DFT results

compound & symmetry & theory & remark & result \\
\hline
cubic ScNi₄Co & F4̄3m & OFR2 & - & cell volume V 290.0 Å³; number of atoms in the cell 24 \\
Au5GaSn4 & P1 & DFT (r2SCAN) & - & cell volume V 213.2 Å³; number of atoms in the cell 10; volume per atom 21.32 Å³ \\
SnN & Fm-3m & MACE-MPA-0 (machine-learned potential) & - & cell volume V 118.1 Å³; number of formula units Z 4 \\
hexagonal Nb₆CuP₂ & P6̄2m & DFT (r2SCAN) & - & cell volume V (Z = 1) 144.1 Å³; volume per atom 16.01 Å³ \\
Rb3NiSn4 & Pmmn & DFT (PBE) & - & cell volume V 626.9 Å³; number of formula units Z 2 \\
RuPdNi2Ge4 & Pm & MACE-MPA-0 (machine-learned potential) & - & cell volume V (8 atoms) 118.9 Å³ \\
AlIn & P4/mmm & PET-MAD-S 1.6 (machine-learned potential) & - & cell volume V 41.60 Å³; number of atoms in the cell 2 \\
Co6CuGa5 & Immm & DFT (r2SCAN) & - & cell volume V (Z = 2) 279.1 Å³; volume per atom 11.63 Å³ \\
monoclinic Pd₃PtTe₆ & Cm & PET-OMat-S (machine-learned potential) & - & cell volume V 493.2 Å³; number of formula units Z 2 \\
monoclinic PtCd₃ & C2/m & N12 & - & cell volume V 149.2 Å³; number of atoms in the cell 8; volume per atom 18.66 Å³ \\
monoclinic AsFI₂ & Cm & DFT-LDA & doubtful & cell volume V (8 atoms) 227.9 Å³ \\
monoclinic RbFeTe₂ & C2/c & PET-OMat-S (machine-learned potential) & - & cell volume V 571.2 Å³; number of formula units Z 4; volume per atom 35.70 Å³ \\
tetragonal NiAlIO₆ & P4₂nm & DFT (r2SCAN) & - & cell volume V 180.7 Å³; number of formula units Z 2; volume per atom 10.04 Å³ \\
hexagonal rhodium aluminide & P6₃/mmc & DFT (PBEsol) & - & cell volume V (4 atoms) 55.04 Å³; volume per atom 13.76 Å³ \\
Ca2Ge2TeSe3 & Pm & DFT (r2SCAN) & - & cell volume V 210.1 Å³; number of formula units Z 1 \\
rhombohedral Sr₂AuN & R3m & PET-OMat-S (machine-learned potential) & - & cell volume V (hexagonal axes) 297.8 Å³; number of atoms in the cell 12 \\
hexagonal Ni₂GeSb & P6̄m2 & DFT (r2SCAN) & - & cell volume V 61.76 Å³; number of atoms in the cell 4; volume per atom 15.44 Å³ \\
VRu2NiSi2 & Pmc21 & SevenNet-0 (machine-learned potential) & - & cell volume V 153.1 Å³; number of formula units Z 2 \\
hcp zirconium & - & SCAN+rVV10 & - & cell volume V (2 atoms) 46.39 Å³ \\
Cu6SI4 & P3m1 & r²SCAN+D3 & - & cell volume V 253.6 Å³; number of formula units Z 1; volume per atom 23.05 Å³ \\
monoclinic WAl₄ & Cm & DFT (PBE) & - & cell volume V 485.7 Å³; number of atoms in the cell 30 \\
gamma-InSe & R3m & r²SCAN+rVV10 & - & cell volume V (hexagonal axes) 353.2 Å³; number of atoms in the cell 12; volume per atom 29.43 Å³ \\
orthorhombic Mn₅Co₃N₂ & Pmm2 & PET-OMat-S (machine-learned potential) & - & cell volume V (Z = 1) 106.7 Å³ \\
cubic PtPdSi & F4̄3m & DFT (PBE) & - & cell volume V (12 atoms) 188.4 Å³ \\
triclinic CrTi₂VO₅N & P1 & DFT (r2SCAN) & - & cell volume V 101.3 Å³; number of formula units Z 1 \\
monoclinic CdZn₂O₃ & Cm & PET-OMat-S (machine-learned potential) & - & cell volume V 332.3 Å³; number of atoms in the cell 24 \\
monoclinic YSbSe₄ & C2/m & r²SCAN+rVV10 & - & cell volume V 649.0 Å³; number of formula units Z 4 \\
CuAgAl2S4 & I-4 & PET-OMat-S (machine-learned potential) & - & cell volume V (Z = 2) 321.6 Å³ \\
orthorhombic Ni₂Fe₃AlO₈ & Imma & r²SCAN+U & - & cell volume V (Z = 4) 572.3 Å³; volume per atom 10.22 Å³ \\
ilmenite-type MgSnO3 & R-3 & r²SCAN+D3(BJ)-ATM & - & cell volume V (hexagonal axes) 336.1 Å³; number of atoms in the cell 30; volume per atom 11.20 Å³ \\
monoclinic W₂MoGe₂Si₄ & C2/m & DFT (PBEsol) & - & cell volume V 249.9 Å³; number of atoms in the cell 18 \\
Sb & Fm-3m & PBEsol+D3 & - & cell volume V 101.7 Å³; number of atoms in the cell 4 \\